Crystal; Space group; Functional; Result
Ca3Al2Ge2; #71; DFT-r2SCAN; magnetic moment per formula unit 0.00 μB
SrCaNi2P2; #194; DFT-r2SCAN; total magnetic moment 0.00 μB per formula unit
NaTl2YF6; #225; DFT-r2SCAN; magnetic moment per formula unit 0.00 μB
Co2NiPt; #51; DFT-r2SCAN; net magnetic moment per f.u. 4.98 μB